| compound | symmetry | system | functional | surface ionization energy [eV] |
|---|---|---|---|---|
| FrNaH2 | P4/nmm | (100) surface, 4.5 Å film | PBEsol | 3.8 |
| AgCd$_{2}$InS$_{4}$(110) surface | I-42m, no. 121 | Cd$_{2}$S$_{2}$ termination above AgInS$_{2}$, from the bulk band edges | r2SCAN+rVV10 | 6.1 |
| NiPtF$_{6}$(100) surface | Fm-3m, no. 225 | - | r²SCAN | 8.5 |
| CsLi$_{2}$Sb(100) surface | Pmmn, no. 59 | 19.1 Å film | r²SCAN | 3.4 |